Calculated properties

PbVS3 (space group Cmc21), AFM stacking of FM (100) layers; DFT-r2SCAN (remark: doubtful: it includes the strain energy of another functional's geometry); total energy referenced to the ferromagnetically initialised calculation: 12.57 meV per V atom